crystal	symmetry	method	hole mass m_h at 2° off the b-axis [m0]	m* of holes at 7° from the a-axis [m0]
C13H14N6O2	P-1	r2SCAN+rVV10	5.7	11